Sr3Os2MnO9 [#63] by PBE+U -> total spin moment per formula unit 0.00 μB
Bi2Te [P-3m1] by r2SCAN+rVV10 -> net magnetic moment 0.00 μB per formula unit
alpha-Sr2P2O7 by r2SCAN -> total spin moment 0.00 μB per formula unit
HfMo2O8 [#12] by r2SCAN+rVV10 -> magnetic moment 0.00 μB per formula unit
TiTaS4 [#15] by rev-vdW-DF2 -> net moment per formula unit 0.00 μB
Cs3Co4O8 [#81] by r2SCAN+U -> magnetic moment per formula unit 1.00 μB
CrNiRuRh [Pmmm] by r2SCAN -> magnetic moment 0.19 μB per formula unit
GdAlH6 [#166] by PBEsol+D3 (remark: other calculations of this phase find no net moment) -> total spin moment per formula unit 7.00 μB